Calculated properties

crystal & theory & 0 K bulk modulus [GPa] & 300 K bulk modulus [GPa] & heat capacity Cp at 300 K [J/(mol K)] & specific heat capacity at 300 K [kJ/(kg K)] \\
\hline
olivine-type Mg2SiSe4 & r²SCAN & 47 & 46 & 162.4 & 0.413 \\